DFT results

Formula, Symmetry, Theory, Result
K2BaCu(NO2)6, Fmmm, r2SCAN, "c-axis hole mass mh,c 1.4 m₀; b-axis hole mass mh,b 22 m₀"
KTl2PaBr8, P2/m, r2SCAN+rVV10, "hole mass 3° off the c-axis 1.3 m₀; mh* (3° from a*) 4.6 m₀; b-axis hole mass mh,b 5.7 m₀"
ZnGa2Se4, P-42m, r2SCAN, "in-plane (ab) hole effective mass 0.63 m₀; c-axis hole mass mh,c 1.0 m₀"
K3Gd(BH4)6, P21/c, r2SCAN, "hole effective mass at 13° from the c* axis 3.1 m₀; b-axis hole mass mh,b 5.8 m₀; hole mass 13° off the a-axis 6.3 m₀"